First-principles data

Compound & Space group & Case & Theory & Result \\
\hline
NaBi(SO$_4$)$_2$ & P2$_1$/m, monoclinic & - & r2SCAN+SOC & valence-band spin splitting 0.00 meV; k-linear spin-splitting coefficient of the valence band 0.00 eV Å; conduction-band spin splitting 0.00 meV; spin-splitting coefficient α for conduction electrons 0.00 eV Å \\
ZrTi$_2$Rh$_3$ & P4/mmm, tetragonal & - & r²SCAN & V$_{zz}$ at the Zr nucleus -7.93 ×10²¹ V/m²; quadrupole asymmetry parameter for zirconium 0.00; Zr NQCC (absolute value) 33.8 MHz; Zr NQR frequency ν$_{NQR}$ (highest line) 10.1 MHz; V$_{zz}$ at the Ti nucleus 1.03 ×10²¹ V/m²; quadrupole asymmetry parameter for titanium 0.00 \\
PtCoNi$_2$B$_4$ & Pm, monoclinic & - & LDA & DOS within ~0.2 eV of E$_F$ 0.507 states/eV per atom \\
Na$_2$MnU$_2$(C$_2$O$_4$)$_6$·4H$_2$O & P-1, triclinic & - & r2SCAN+U & bulk modulus 44 GPa \\
ordered Sc$_{0.25}$Al$_{0.75}$N & Cm, monoclinic & Sc-on-Al antisite, Wyck. 2a, frac. coords. 0.75 0 0.42 & r2SCAN with HSE06 band edges & number of unpaired electrons (q = 0) 0.00; number of unpaired electrons (q = -1) 1 \\
BaCaCu2Si2 & P-3m1 & - & GGA-PBEsol & bulk modulus 63 GPa \\
FePd6Pt3 & P21/m & - & r²SCAN & resistivity × MFP, worst axis 13.8 ×10⁻¹⁶ Ω m²; current spin polarization 45 % \\
La$_4$MgZn$_2$Ga & R-3m, rhombohedral & - & r²SCAN & real part of the dielectric function at 633 nm -3.8; imaginary relative permittivity (2nk) at 633 nm 24 \\